We ran HSEsol on LuZr3In2 [P-3m1] (in the unit cell of HfZr3In2) and found that its lowest Γ-point phonon frequency excluding acoustic modes (imaginary reported as negative) is 77.41 cm-1.
When inverse perovskite Sr3PbO (-2% isotropic strain within the (110) plane) is calculated with DFT-PBEsol, the lowest Γ-point phonon frequency excluding acoustic modes (imaginary reported as negative) is 66.79 cm-1.